Simulation summary

Crystal; Symmetry; Case; Theory; Result
cadmium zinc telluride CdZn3Te4; P-43m, no. 215; interstitial H; r²SCAN+rVV10 with HSE06 band edges; "(+1/-1) defect level above the top of the valence band 1.02 eV; (+1/-1) defect level below the bottom of the conduction band 1.02 eV"
Tl2ZrBr5F; I4mm; -; HSE06; theoretical band-gap energy 3.38 eV